First-principles data

Compound & Space group & Functional & Remark & Result \\
\hline
Zn6SSe5 & No. 156 & PBEsol & - & conventional cell volume (12 atoms) 262.0 Å³; volume per atom 21.83 Å³ \\
Al5InP2As4 & No. 156 & PET-OMAD-S (machine-learned potential) & - & conventional cell volume 274.2 Å³; number of formula units Z 1 \\
TaRh & No. 10 & PBEsol & - & conventional cell volume 92.56 Å³; number of atoms in the cell 6; volume per atom 15.43 Å³ \\
Sc2AuSn & No. 216 & PBEsol & - & conventional cell volume 326.9 Å³; number of formula units Z 4; volume per atom 20.43 Å³ \\
ZrTiCo2 & No. 225 & r²SCAN & - & conventional cell volume 239.6 Å³; number of formula units Z 4 \\
In5Ga2ScN8 & P3m1 & MACE-MPA-0 (machine-learned potential) & - & conventional cell volume 237.1 Å³; number of formula units Z 1; volume per atom 14.82 Å³ \\
Pd6GeSi2 & No. 189 & SevenNet-0 (machine-learned potential) & doubtful: it relaxed to a cell whose proportions differ from the given one's by over 8% & conventional cell volume (Z = 1) 134.6 Å³ \\
LiBeSb & No. 186 & r²SCAN & - & conventional cell volume (6 atoms) 101.5 Å³ \\
ZrTiSe4 & No. 166 & PBEsol & - & conventional cell volume (hexagonal axes) 362.3 Å³; number of formula units Z 3 \\
BiAlCl6 & No. 2 & r²SCAN+rVV10 & - & conventional cell volume (Z = 2) 439.8 Å³; volume per atom 27.49 Å³ \\
Fe2RuNi2 & No. 166 & MACE-MPA-0 (machine-learned potential) & - & conventional cell volume (hexagonal axes, Z = 3) 182.7 Å³ \\
LaIBr2 & No. 36 & rVV10 & - & conventional cell volume 555.5 Å³; number of atoms in the cell 16; volume per atom 34.72 Å³ \\
SnPbGe2 & No. 115 & PET-OMat-S (machine-learned potential) & - & conventional cell volume 127.1 Å³; number of atoms in the cell 4 \\
Hf3Bi & No. 223 & PET-OMAD-S (machine-learned potential) & - & conventional cell volume 173.8 Å³; number of atoms in the cell 8; volume per atom 21.72 Å³ \\
SiGe & No. 187 & GFN1-xTB (tight binding) & - & conventional cell volume 92.72 Å³; number of formula units Z 2 \\
FeB-type ZrGe & - & r²SCAN & - & conventional cell volume (8 atoms) 150.4 Å³ \\
mixed-valence perovskite CsAuCl3 & - & PBEsol & - & conventional cell volume (20 atoms) 580.5 Å³; volume per atom 29.03 Å³ \\
WRu3 & No. 59 & r²SCAN & - & conventional cell volume 112.5 Å³; number of formula units Z 2 \\
tetragonal Mo5Si3 & I4/mcm & r²SCAN+rVV10 & - & conventional cell volume (32 atoms) 452.5 Å³ \\
Tl2CO & No. 156 & PBE & - & conventional cell volume (Z = 1) 76.87 Å³ \\
DyIrSi & No. 62 & r²SCAN & - & conventional cell volume (12 atoms) 213.4 Å³; volume per atom 17.78 Å³ \\
Pd4AgAu4 & I4/mmm & r²SCAN & - & conventional cell volume 292.7 Å³; number of formula units Z 2 \\
Ni2Rh2GeSi & No. 26 & r²SCAN & - & conventional cell volume 148.3 Å³; number of formula units Z 2 \\
NaTlTe2 & No. 115 & PBEsol & - & conventional cell volume (Z = 1) 156.5 Å³ \\